DFT results

Within r2SCAN meta-GGA, sodium thallium sulfide (NaTlS₂) (R-3m) is found to have a volume of the conventional unit cell (hexagonal axes) of 266.0 Å³ and a number of atoms in the cell of 12.
Sn₂GeSi₂ (R3m) was studied in r2SCAN meta-GGA, where its volume of the conventional unit cell (hexagonal axes, 30 atoms) equals 794.0 Å³.
Ti₃Co₅Al₄ intermetallic (Pmm2) was studied in MACE-MPA-0 (machine-learned potential), where its volume of the conventional unit cell (Z = 1) equals 157.5 Å³.
BaZnAsF (P4/nmm) was studied in DFT-LDA, where its volume of the conventional unit cell (Z = 2) equals 160.5 Å³.
Within r2SCAN meta-GGA, L-antimony(III) oxide fluoride is found to have a volume of the conventional unit cell of 214.6 Å³ and a number of atoms in the cell of 12.
Within HSE06 hybrid DFT, rubidium potassium sodium phosphide (RbK₃Na₂P₂) (P3m1) is found to have a volume of the conventional unit cell of 251.8 Å³ and a number of atoms in the cell of 8.
AlSeCl (P2₁/m) was studied in r2SCAN+rVV10, where its volume of the conventional unit cell (Z = 2) equals 157.7 Å³.
Within r2SCAN meta-GGA, SrAg2In2 (I4/mmm) is found to have a volume of the conventional unit cell of 259.2 Å³, a number of atoms in the cell of 10 and a volume per atom of 25.92 Å³.
Within DFT (PBEsol), AlGaPAs (Pmc2₁) is found to have a volume of the conventional unit cell of 172.0 Å³ and a number of formula units Z of 2.
Within HISS, A15 trichromium silicide is found to have a volume of the conventional unit cell of 86.42 Å³ and a number of formula units Z of 2.
Within r2SCAN+rVV10, As4TeSe5 (Cm) is found to have a volume of the conventional unit cell of 569.6 Å³ and a number of formula units Z of 2.
Within r2SCAN meta-GGA, ScAg₂ intermetallic (I4/mmm) is found to have a volume of the conventional unit cell of 111.3 Å³, a number of atoms in the cell of 6 and a volume per atom of 18.55 Å³.
Within r2SCAN meta-GGA, TeO₂Br₂ (P4/mmm) is found to have a volume of the conventional unit cell of 120.5 Å³ and a number of atoms in the cell of 5.
Within PET-OMAD-S (machine-learned potential), GaSe (P63/mmc) is found to have a volume of the conventional unit cell of 82.21 Å³ and a number of atoms in the cell of 4.
NaCl-type ytterbium(II) selenide was studied in PBE+D3(BJ)-ATM, where its volume of the conventional unit cell equals 191.7 Å³, its number of atoms in the cell equals 8 and its volume per atom equals 23.97 Å³.
tungsten hafnium tantalum carbide (WHfTaC₃) (Imm2) was studied in PET-OMAD-S (machine-learned potential), where its volume of the conventional unit cell (Z = 2) equals 132.6 Å³.
InAl2P2As (I-4m2) was studied in PET-OMAD-S (machine-learned potential), where its volume of the conventional unit cell equals 273.6 Å³ and its number of atoms in the cell equals 12.
Within r2SCAN meta-GGA, MgZn7O8 (P3m1) is found to have a volume of the conventional unit cell of 189.0 Å³ and a number of formula units Z of 1.
Within DFT (PBEsol), LuFe₂ intermetallic (Fd-3m) is found to have a volume of the conventional unit cell (Z = 8) of 347.2 Å³.
nickel copper sulfide (Ni₂CuS₆) (C2/m) was studied in r2SCAN+D3(BJ), where its volume of the conventional unit cell equals 287.4 Å³ and its number of formula units Z equals 2.
Ag2Au7Cu (Pm) was studied in PET-OMat-S (machine-learned potential), where its volume of the conventional unit cell equals 173.5 Å³ and its number of atoms in the cell equals 10.
FeAu₅ intermetallic (Cmmm) was studied in PET-OMat-S (machine-learned potential) (remark: not the ground state), where its volume of the conventional unit cell equals 206.1 Å³ and its number of atoms in the cell equals 12.
magnesium niobium oxide (MgNb₂O₄) (Pbcn) was studied in DFT (PBEsol), where its volume of the conventional unit cell (Z = 4) equals 309.4 Å³.
Within WC, hcp Co (P63/mmc) is found to have a volume of the conventional unit cell (2 atoms) of 20.88 Å³.
Within DFT (PBEsol), FeB-type lanthanum monosilicide is found to have a volume of the conventional unit cell of 198.1 Å³ and a number of formula units Z of 4.
Within r2SCAN meta-GGA, ScCo2B4 (Immm) is found to have a volume of the conventional unit cell (14 atoms) of 121.1 Å³.
Within r2SCAN meta-GGA, LiAg2NbSeS3 (Cm) is found to have a volume of the conventional unit cell of 448.8 Å³ and a number of formula units Z of 2.
HfTi₅C₃N₃ (Pm) was studied in DFT (PBE), where its volume of the conventional unit cell (12 atoms) equals 123.5 Å³.
YPtHg intermetallic (P-62m) was studied in r2SCAN meta-GGA, where its volume of the conventional unit cell (Z = 3) equals 193.6 Å³.
ZrSi2O6 (C222) was studied in DFT (PBEsol), where its volume of the conventional unit cell equals 308.4 Å³, its number of formula units Z equals 2 and its volume per atom equals 17.13 Å³.
Within PET-MAD-S 1.6+D3(BJ) (machine-learned potential), H₅NI₂ (Imm2) is found to have a volume of the conventional unit cell (Z = 2) of 309.2 Å³.
titanium chromium selenide (TiCrSe₂) (P-3m1) was studied in DFT (PBE), where its volume of the conventional unit cell equals 72.76 Å³, its number of formula units Z equals 1 and its volume per atom equals 18.19 Å³.